Simulation summary

crystal, space group, functional, remark, result
Ga2Al2PSb3, "P-4m2, #115", DFT-PBE, -, cell volume (8 atoms) 222.7 Å³
NpNiB4, "Cmmm, #65", DFT-r2SCAN, -, cell volume 232.3 Å³; number of formula units Z 4
VNiB, "Cmcm, #63", DFT-PBE, -, cell volume 116.2 Å³; number of formula units Z 4
ScWC, "P4/nmm, #129", DFT-PBE, -, cell volume 83.40 Å³; number of atoms in the cell 6; volume per atom 13.90 Å³
B2 ScPt, -, PET-MAD-S 1.6 (machine-learned potential), -, cell volume 35.30 Å³; number of formula units Z 1
HfCo2Si2, "I4/mmm, #139", DFT-PBEsol, -, cell volume 129.6 Å³; number of atoms in the cell 10
NbSb2, "C2/m, #12", DFT-PBE, -, cell volume (12 atoms) 275.5 Å³
Hf2Ti, P63/mmc, DFT-r2SCAN, -, cell volume 123.6 Å³; number of formula units Z 2
GeS2, "Ibam, #72", DFT-r2SCAN, doubtful: it relaxed to a cell whose proportions differ from the given one's by over 8%, cell volume 339.5 Å³; number of formula units Z 4
TaVPd2Si4, "P4/mmm, #123", DFT (LDA), -, cell volume (8 atoms) 107.5 Å³
WNbSe2Te2, P3m1, rev-vdW-DF2, -, cell volume (Z = 1) 141.3 Å³
NbVN2, "P3m1, #156", DFT-PBEsol, -, cell volume 46.42 Å³; number of formula units Z 1
La2Ru2SiGe, Imma, vdW-DF3-opt2, -, cell volume 514.3 Å³; number of atoms in the cell 24
Ti4Ni7AgAl4, "P-43m, #215", SevenNet-0 (machine-learned potential), -, cell volume (16 atoms) 211.3 Å³
FeCoPdRu, "Pmmm, #47", DFT-PBEsol, -, cell volume (4 atoms) 49.42 Å³
Tl8MgSn7P8S32, "P1, #1", HSEsol, -, cell volume 1364 Å³; number of atoms in the cell 56; volume per atom 24.36 Å³